In4Ag2Zr in #123 | PET-MAD-S 1.6 (machine-learned potential) | cell volume (Z = 1): 154.3 Å³ | volume per atom: 22.04 Å³
Cd4SnS3Te2 in R3m | rev-vdW-DF2 | cell volume (hexagonal axes, 30 atoms): 723.1 Å³
La2S2Te in #71 | DFT (PBEsol) | cell volume: 348.0 Å³ | number of atoms in the cell: 10
InLi2Pt in #123 | DFT (PBEsol) | cell volume (4 atoms): 62.26 Å³
ZnSiO3 (zinc metasilicate) in #62 | DFT (r2SCAN) | cell volume: 165.6 Å³ | number of formula units Z: 4 | volume per atom: 8.281 Å³
Pt9Al in P-1 | DFT (r2SCAN) | cell volume: 151.1 Å³ | number of atoms in the cell: 10
Ga4GeSb2Se in #121 | PET-MAD-S 1.6 (machine-learned potential) | cell volume: 422.2 Å³ | number of atoms in the cell: 16
CsCl-type cobalt monosilicide in #221 | DFT (r2SCAN) | cell volume: 21.09 Å³ | number of formula units Z: 1
Al8MnB18 in #166 | DFT (r2SCAN) | cell volume (hexagonal axes): 683.6 Å³ | number of formula units Z: 3
PtZrSe2Te2 in #12 | r2SCAN+rVV10 | cell volume: 303.4 Å³ | number of atoms in the cell: 12
hexagonal pentatitanium trisilicide | SevenNet-l3i5 (machine-learned potential) | cell volume: 248.0 Å³ | number of atoms in the cell: 16 | volume per atom: 15.50 Å³
V4Ti8Sr11NaN24 in #8 | DFT (r2SCAN) | cell volume (96 atoms): 1361 Å³ | volume per atom: 14.18 Å³
Ti2NbGe2Si4 in C222 | hybrid DFT (HSE06) | cell volume: 263.1 Å³ | number of atoms in the cell: 18
WNi in Pmma | PET-OMat-S (machine-learned potential) | cell volume: 53.37 Å³ | number of atoms in the cell: 4
rutile molybdenum dioxide | DFT (r2SCAN) | cell volume (Z = 2): 68.49 Å³
Ga10AlInP10As2 in P1 | SevenNet-l3i5+D3(BJ) (machine-learned potential) | cell volume: 511.1 Å³ | number of formula units Z: 1 | volume per atom: 21.29 Å³
NbTa2C3 in P-3m1 | rev-vdW-DF2 | cell volume: 133.7 Å³ | number of atoms in the cell: 12
Zn3CdO4 in #8 | PET-OMat-S (machine-learned potential) | cell volume: 215.6 Å³ | number of formula units Z: 2
WMo3SSe7 in P3m1 | GFN1-xTB (tight binding) (remark: doubtful: it relaxed to a cell whose proportions differ from the given one's by over 8%) | cell volume: 233.4 Å³ | number of atoms in the cell: 12 | volume per atom: 19.45 Å³
Sn2Bi2Te2S3 in #164 | r2SCAN+rVV10 | cell volume: 256.0 Å³ | number of formula units Z: 1
MgCa2Se3 in #164 | DFT (r2SCAN) | cell volume: 145.2 Å³ | number of atoms in the cell: 6
V3Ga2N in P4132 | DFT (r2SCAN) | cell volume (Z = 4): 282.0 Å³
NiAl4Si in P4/mmm | DFT (PBEsol) | cell volume: 97.43 Å³ | number of formula units Z: 1 | volume per atom: 16.24 Å³
Sc2InN3 in P-3m1 | DFT-LDA | cell volume (6 atoms): 68.48 Å³